r²SCAN predicts that sodium cadmium arsenide (NaCdAs) (space group P4/nmm) has a total spin moment of 0.00 μB per formula unit.

r²SCAN predicts that thorium neptunium nitride (Th₃NpN₆) (space group R-3) has a total spin moment of 0.00 μB per formula unit.

r2SCAN+rVV10 predicts that LiBiOS (space group P4/nmm) has a total spin moment of 0.00 μB per formula unit.

r2SCAN+U gives yttrium nickel iron oxide (Y₄Ni₃FeO₁₂) (space group P-1) a total spin moment of 8.0 μB per formula unit.

r2SCAN+U predicts that BaFeBO₄ (space group P31c) has a total spin moment of 0.00 μB per formula unit.

r²SCAN gives intermetallic Tm₆Ni₂Hg (space group Immm) (remark: 4f moments left out) a total spin moment of 0.00 μB per formula unit.

r²SCAN gives barium copper iron sulfide (BaCu₂FeS₄) (space group I-42m) (remark: another spin order may be lower) a total spin moment of 4.05 μB per formula unit.

GGA-PBEsol predicts that titanium gallium carbide (Ti₆Ga₂C) (space group Fm-3m) has a total spin moment of 1.88 μB per formula unit.

MS-PBEl gives scandium vanadium chromium oxide (ScVCr₂O₆) (space group R3) (remark: not the ground state) a total spin moment of 8.0 μB per formula unit.

r²SCAN predicts that intermetallic Sr₅Ga (space group P4/mmm) has a total spin moment of 0.00 μB per formula unit.

GGA-PBEsol predicts that BaSr₂CoSi₂O₈ (space group P-3m1) (remark: another spin order may be lower) has a total spin moment of 3.00 μB per formula unit.

GGA-PBEsol predicts that double perovskite Sc₂MnNiO₆ (remark: not the ground state) has a total spin moment of 5.0 μB per formula unit.

r²SCAN predicts that intermetallic Fe₁₃Pb₃ (space group Pm-3m) has a total spin moment of 35.0 μB per formula unit.

r²SCAN predicts that sodium lithium bismuth oxide (NaLi₂BiO₄) (space group P2/c) has a total spin moment of 0.00 μB per formula unit.

r2SCANh gives In₈W₇Se₁₅S₇ (space group R3) a total spin moment of 0.00 μB per formula unit.

r²SCAN gives Cs₂₄Pr₈BiSb₁₅O₄₈ (space group P3m1) (remark: 4f moments left out) a total spin moment of 0.00 μB per formula unit.

GGA-PBE gives praseodymium hexaboride (space group Pm-3m) (remark: 4f moments left out) a total spin moment of 0.00 μB per formula unit.

LDA gives intermetallic TaNiCo₂ (space group P4/mmm) a total spin moment of 0.51 μB per formula unit.

r2SCAN+rVV10 predicts that silver tantalum molybdenum sulfide (AgTaMo₂S₆) (space group Cmcm) has a total spin moment of 0.00 μB per formula unit.

r2SCAN+rVV10 gives magnesium ditelluride (space group Pbca) a total spin moment of 0.00 μB per formula unit.

r²SCAN predicts that intermetallic Sc₂Nb₃V₂Mn₈ (space group I-4) has a total spin moment of 0.00 μB per formula unit.

r2SCAN+rVV10 gives tantalum tungsten antimonide (Ta₅W₄Sb₃) (space group P4₂/mmc) a total spin moment of 0.00 μB per formula unit.

r²SCAN gives titanium vanadium oxide (TiVO₄) (space group I4₁md) a total spin moment of 1.00 μB per formula unit.

GGA-PBE predicts that B2 cobalt monosilicide has a total spin moment of 0.57 μB per formula unit.

r2SCAN+rVV10 gives Na(H2S)(SeH) (space group C2/m) a total spin moment of 0.00 μB per formula unit.

r²SCAN gives zirconium titanium germanide (ZrTiGe) (space group P4/nmm) a total spin moment of 0.00 μB per formula unit.

GGA-PBEsol predicts that ilmenite FeTiO3 (space group R-3) has a total spin moment of 4.0 μB per formula unit.

r2SCAN+rVV10 gives AgInGeSe₄ (space group I-4) a total spin moment of 0.00 μB per formula unit.

r2SCAN+rVV10 predicts that lead bismuth telluride (PbBi₄Te₇) (space group P-3m1) has a total spin moment of 0.00 μB per formula unit.

r²SCAN predicts that barium strontium cobalt fluoride (Ba₂Sr₂Co₃F₁₄) (space group P-62m) (remark: another spin order may be lower) has a total spin moment of 3.00 μB per formula unit.

LAK predicts that intermetallic Fe₂Pd₃Ni₃ (space group Pm) (remark: another spin order may be lower) has a total spin moment of 9.30 μB per formula unit.

r²SCAN predicts that intermetallic LiPdZnIn (space group F-43m) has a total spin moment of 0.00 μB per formula unit.